| compound | space group | functional | result |
|---|---|---|---|
| Sb2AlAs3 | P3m1 | PET-OMat-S (machine-learned potential) | volume of the conventional unit cell 193.0 Å³; number of formula units Z 1 |
| K<sub>2</sub>AgAuH<sub>6</sub> | I4/mmm | DFT (PBEsol) | volume of the conventional unit cell 269.5 Å³; number of formula units Z 2; volume per atom 13.47 Å³ |
| ErFeAu<sub>4</sub> | Pmma | DFT (PBE) | volume of the conventional unit cell (Z = 2) 228.4 Å³ |
| NiSi<sub>2</sub> (nickel disilicide) | Fm-3m | GFN1-xTB (tight binding) | volume of the conventional unit cell (12 atoms) 179.6 Å³ |
| AgAuCd<sub>2</sub>Ga<sub>2</sub>Te<sub>6</sub> | P1 | MACE-MPA-0 (machine-learned potential) | volume of the conventional unit cell 399.4 Å³; number of formula units Z 1 |
| Sc<sub>3</sub>NiGa<sub>3</sub>Ge<sub>2</sub> | P-62m | BEEF-vdW | volume of the conventional unit cell 155.4 Å³; number of formula units Z 1 |
| TiWN3 | C2/m | DFT (r2SCAN) | volume of the conventional unit cell 1394 Å³; number of atoms in the cell 140 |
| ScAl<sub>2</sub>P<sub>3</sub> | P-6m2 | PET-OMAD-S (machine-learned potential) | volume of the conventional unit cell 100.5 Å³; number of formula units Z 1 |
| Ta<sub>4</sub>NbMoC<sub>3</sub> | P3m1 | N12 | volume of the conventional unit cell (9 atoms) 119.8 Å³ |
| TaScS<sub>2</sub> | P-6m2 | r2SCAN+SOC | volume of the conventional unit cell (Z = 1) 79.87 Å³ |
| Cu | Fm-3m | MACE-MPA-0 (machine-learned potential) | volume of the conventional unit cell (4 atoms) 48.22 Å³ |
| MgCd<sub>7</sub>C<sub>4</sub> | P-43m | DFT (r2SCAN) | volume of the conventional unit cell 192.5 Å³; number of formula units Z 1 |
| LiScH<sub>2</sub>O | P-6m2 | DFT (r2SCAN) | volume of the conventional unit cell 45.25 Å³; number of atoms in the cell 5 |
| Ti3NbC4 | I4/mmm | DFT (r2SCAN) | volume of the conventional unit cell 167.0 Å³; number of formula units Z 2 |
| Ta<sub>4</sub>Au | Fmmm | DFT (r2SCAN) | volume of the conventional unit cell 357.5 Å³; number of atoms in the cell 20 |
| L21 TiFe<sub>2</sub>Ge | - | HSEsol | volume of the conventional unit cell (Z = 4) 181.9 Å³ |
| β-magnesium silicide | - | DFT (r2SCAN) | volume of the conventional unit cell (12 atoms) 253.4 Å³ |
| Y3Ru2In | P4/mmm | hybrid DFT (HSE06) | volume of the conventional unit cell 131.0 Å³; number of formula units Z 1; volume per atom 21.84 Å³ |
| PbB<sub>2</sub>GeO<sub>6</sub> | R-3 | TM | volume of the conventional unit cell (hexagonal axes, 30 atoms) 332.2 Å³; volume per atom 11.07 Å³ |
| Cs<sub>2</sub>GeF<sub>2</sub>Br<sub>2</sub>Cl<sub>2</sub> | Fmmm | hybrid DFT (HSE06) | volume of the conventional unit cell 1136 Å³; number of atoms in the cell 36 |
| Al4PAs3 | C2/m | DFT (PBEsol) | volume of the conventional unit cell (16 atoms) 280.2 Å³ |
| ZrAgAl | P-6m2 | DFT (r2SCAN) | volume of the conventional unit cell 55.92 Å³; number of atoms in the cell 3 |
| InGa<sub>5</sub>S<sub>6</sub> | Cm | PET-MAD-S 1.6+D3(BJ) (machine-learned potential) | volume of the conventional unit cell (Z = 2) 531.4 Å³ |
| Fe7Cu4Si3 | Cmmm | DFT (r2SCAN) | volume of the conventional unit cell (Z = 2) 318.6 Å³ |